SrAlF₆ (Fm-3m, #225); PBEsol; conventional cell volume 591.8 Å³; number of atoms in the cell 32
Li2SrTaNbO7 (Cmmm); PBEsol; conventional cell volume (Z = 4) 563.5 Å³
InAlP2 (P-4m2); r²SCANh; conventional cell volume 91.32 Å³; number of formula units Z 1
ordered BaGa₀.₅Al₃.₅ (P-4m2, #115); revTPSS; conventional cell volume (10 atoms) 228.3 Å³; volume per atom 22.83 Å³
rock-salt PbTe (Fm-3m); MS2; conventional cell volume 266.4 Å³; number of atoms in the cell 8
InAl2GaO6 (Cm); HSE06; conventional cell volume 215.7 Å³; number of formula units Z 2; volume per atom 10.79 Å³
Co2VSi2 (I4/mmm); r2SCAN; conventional cell volume (Z = 2) 121.1 Å³
germanium-IV; GFN1-xTB (tight binding); conventional cell volume (16 atoms) 361.1 Å³
AgGaAl₂ (R-3m, #166); r2SCAN; conventional cell volume (hexagonal axes, 12 atoms) 198.7 Å³
ordered Rb₀.₅K₀.₅SrBi (P4mm, #99); PBEsol; conventional cell volume 273.2 Å³; number of atoms in the cell 6
MoGe2C3 (P3m1); OFR2; conventional cell volume 73.87 Å³; number of atoms in the cell 6; volume per atom 12.31 Å³
MnCu₃ (Pm-3m, #221); WC (remark: not the ground state); conventional cell volume 48.58 Å³; number of atoms in the cell 4; volume per atom 12.15 Å³
TaPd₂Cu (P4/mmm, #123); r2SCAN; conventional cell volume 58.73 Å³; number of formula units Z 1; volume per atom 14.68 Å³
TaCo2Al (Fm-3m); HSE06; conventional cell volume (Z = 4) 209.5 Å³
TaVO₅ (I4mm, #107); PBE; conventional cell volume 244.1 Å³; number of formula units Z 2; volume per atom 17.44 Å³
ordered Si₀.₈₇₅Ge₀.₁₂₅ (P-43m, #215); PBE; conventional cell volume 167.1 Å³; number of atoms in the cell 8